| crystal | symmetry | theory | result |
|---|---|---|---|
| Ru2SbAs3 | Pm | r2SCAN meta-GGA | V_zz(Sb) -27.5 ×10²¹ V/m²; Sb quadrupolar asymmetry parameter η_Q 0.76; modulus of the antimony nuclear quadrupole coupling e²Qq/h 362 MHz; highest NQR transition frequency for Sb 99.4 MHz |
| Y8RhZn2 | C2/m | r2SCAN meta-GGA | V_zz(Rh) -4.47 ×10²¹ V/m²; Rh quadrupolar asymmetry parameter η_Q 0.33; V_zz(Zn) -4.13 ×10²¹ V/m²; Zn quadrupolar asymmetry parameter η_Q 0.45; modulus of the zinc nuclear quadrupole coupling e²Qq/h 12.2 MHz; highest NQR transition frequency for Zn 3.53 MHz |